Computed values

Q: What does r²SCAN give for NaAg4F7 (space group P1)?
A: The total spin moment is 0.00 μB/formula unit.